DFT results

At the hybrid DFT (HSE06) level, As1 K2 O4 Rb1 in I-42m shows a calculated smallest direct band-gap energy Eg,dir of 5.26 eV and a calculated band gap with SOC of 5.16 eV.

According to r2SCANh, Cs2 P2 Se6 Sn1 in P2_1/c has a calculated smallest direct band-gap energy Eg,dir of 2.87 eV. Experimentally, it has a band gap of 2.06 eV (monoclinic).

At the hybrid DFT (HSE06) level, Cl1 F3 Sr2 in P-3m1 shows a calculated smallest direct band-gap energy Eg,dir of 7.57 eV and a calculated band gap with SOC of 7.55 eV.

At the hybrid DFT (HSE06) level, Be1 N2 Sr2 in I4/mmm shows a calculated smallest direct band-gap energy Eg,dir of 1.83 eV and a calculated band gap with SOC of 1.79 eV.